First-principles data

[DFT (LDA)] tetragonal Li2HI (P4/mmm): volume of the conventional unit cell (4 atoms) = 76.37 Å³
[DFT (LDA)] TiPdGe (P-6m2): unit cell volume = 44.20 Å³, number of atoms in the cell = 3, volume per atom = 14.73 Å³
[hybrid DFT (HSE06)] tetragonal Cd2RuSc2 (I4/mmm): unit cell volume = 199.3 Å³, number of formula units Z = 2
[r2SCAN+D3(BJ)] orthorhombic Ga3Sr2 (Cmcm): unit-cell volume (20 atoms) = 547.0 Å³